* InAlN2 (Cm), Zn substituting for Al (site 2 of 3), 1 in 8: GGA-PBEsol substitution energy 4.03 eV
* CaY3Al8 (R3m), Ga substituting for Al (site 3 of 4), 1 in 32: r²SCAN substitution energy -0.16 eV